CaZr$_2$TeO$_8$ (#65) was studied in MACE-MPA-0 (machine-learned potential), where its unit cell volume equals 320.1 Å³ and its number of atoms in the cell equals 24.
Within r2SCAN, Zr10Ga3Sb3 (P-62m) is found to have a unit cell volume (Z = 1) of 342.2 Å³.
Within PET-MAD-S 1.6 (machine-learned potential), La$_5$N$_4$P (#12) is found to have a unit cell volume (Z = 2) of 392.9 Å³.
Within r2SCAN+rVV10, Rb3Sc2USe6 (C2/m) is found to have a unit cell volume (Z = 2) of 690.7 Å³.
Within r2SCAN, NbIrLi (#189) is found to have a unit cell volume (Z = 3) of 132.6 Å³.
Within PET-MAD-S 1.6 (machine-learned potential), Pb2Si3Ge5 (I-4m2) is found to have a unit cell volume of 504.7 Å³, a number of formula units Z of 2 and a volume per atom of 25.24 Å³.
RuIrGeSi (#65) was studied in r2SCAN, where its unit cell volume equals 216.2 Å³, its number of formula units Z equals 4 and its volume per atom equals 13.51 Å³.
Ag26CuF27 (Fm-3m) was studied in r2SCAN, where its unit cell volume equals 3180 Å³ and its number of formula units Z equals 4.
hexagonal KLiSO$_4$ was studied in HSE06, where its unit cell volume equals 201.0 Å³ and its number of atoms in the cell equals 14.
Within PBEsol, MnNiZn$_6$ (#123) is found to have a unit cell volume (Z = 1) of 101.9 Å³.
Within r2SCANh, Nb$_3$Br$_8$ (#166) is found to have a unit cell volume (hexagonal axes, 66 atoms) of 1789 Å³.
Within PBEsol, Gd$_2$O$_3$ (#191) is found to have a unit cell volume (5 atoms) of 95.74 Å³.
MgYCu$_2$ (#225) was studied in LDA, where its unit cell volume equals 270.9 Å³ and its number of formula units Z equals 4.
Within PBE, Ga$_7$Te$_{10}$ (#155) is found to have a unit cell volume (hexagonal axes, Z = 6) of 3404 Å³.
Within AM05+SOC, HfPtSi (F-43m) is found to have a unit cell volume (Z = 4) of 218.5 Å³ and a volume per atom of 18.21 Å³.
Mg$_4$In$_3$Sn (#123) was studied in PET-OMat-S (machine-learned potential), where its unit cell volume (Z = 1) equals 189.6 Å³.
Within revPBE+D3(BJ), In$_4$AlGaP$_4$As$_2$ (#8) is found to have a unit cell volume of 583.4 Å³ and a number of formula units Z of 2.
Within PBEsol, Cu$_2$Ga$_2$Se$_3$S (#5) is found to have a unit cell volume of 329.9 Å³ and a number of atoms in the cell of 16.
Within r2SCAN, ZnZrNb2O8 (P2) is found to have a unit cell volume (Z = 1) of 139.7 Å³.
Mn$_3$Co$_2$Al$_3$ (#187) was studied in SevenNet-0 (machine-learned potential), where its unit cell volume equals 107.6 Å³ and its number of formula units Z equals 1.
Within r2SCAN+rVV10, Ba$_2$ZrS$_4$ (#138) is found to have a unit cell volume of 776.4 Å³ and a number of atoms in the cell of 28.
FeNiGa (#164) was studied in r2SCAN, where its unit cell volume equals 71.34 Å³, its number of formula units Z equals 2 and its volume per atom equals 11.89 Å³.
Within PET-OMat-S+D3(BJ) (machine-learned potential), RbAuC2 (P4/mmm) is found to have a unit cell volume (Z = 1) of 105.3 Å³ and a volume per atom of 26.32 Å³.
MgO (Fm-3m) was studied in PET-MAD-S 1.6 (machine-learned potential), where its unit cell volume (Z = 4) equals 74.21 Å³.